Computed values

According to r2SCAN, orthorhombic Sr2Ag3Ga2 (Cmcm) has a ΔE_hull of 77 meV/atom, an E_coh of 2.87 eV atom⁻¹, a Fermi-level density of states of 0.41 per eV per atom, a γ_bare of 6.72 mJ/(mol K²) and a mass density of 6.27 g cm⁻³.

According to r2SCAN, tetragonal Fe2Co5SiB2 (P4/mbm) has a ΔE_hull of 45 meV/atom, an E_coh of 5.28 eV atom⁻¹, a Fermi-level density of states of 0.27 per eV per atom, a γ_bare of 6.3 mJ/(mol K²) and a mass density of 7.73 g cm⁻³.

At the r2SCAN+rVV10 level, In3Se4 (R-3m) shows an isochoric heat capacity CV at T = 50 K of 79.1 J/(mol K), an isochoric heat capacity CV at T = 100 K of 134.4 J/(mol K), an isochoric heat capacity CV at T = 200 K of 162.4 J/(mol K), an isochoric heat capacity CV at T = 298 K of 168.7 J/(mol K), an isochoric heat capacity CV at T = 600 K of 172.9 J/(mol K) and an isochoric heat capacity CV at T = 1000 K of 174.3 J/(mol K).

At the PBEsol+DMFT level, tetragonal MgNiPdAl (I4/mmm) shows a Sommerfeld coefficient of 4.768 mJ/(mol K²).

At the PBEsol level, trigonal HgTe (P3_221) shows an entropy at 298.15 K of 109.44 J/(mol K). When HgTe (F-43m) is measured, the standard entropy is 27 cal/(mol K) (298 K).

According to r2SCAN, monoclinic Ti6C5 (C2/m) has an isochoric heat capacity CV at T = 50 K of 7 J/(mol K), an isochoric heat capacity CV at T = 100 K of 47 J/(mol K), an isochoric heat capacity CV at T = 200 K of 138 J/(mol K), an isochoric heat capacity CV at T = 298 K of 191 J/(mol K), an isochoric heat capacity CV at T = 600 K of 249 J/(mol K) and an isochoric heat capacity CV at T = 1000 K of 265 J/(mol K).

At the r2SCAN level, cubic La6Mg23P (Fm-3m) shows a ΔE_hull of 0.0 meV/atom, an E_coh of 2.46 eV atom⁻¹, a Fermi-level density of states of 0.73 per eV per atom, a γ_bare of 51.9 mJ/(mol K²) and a mass density of 3.02 g cm⁻³.

According to r2SCAN+rVV10, orthorhombic LaIn2Sb2 (Cmcm) has a ΔE_hull of 72 meV/atom, an E_coh of 3.64 eV atom⁻¹, a Fermi-level density of states of 0.28 per eV per atom, a γ_bare of 3.30 mJ/(mol K²), a mass density of 6.99 g cm⁻³ and a formation energy per atom including spin-orbit coupling of -0.619 eV atom⁻¹.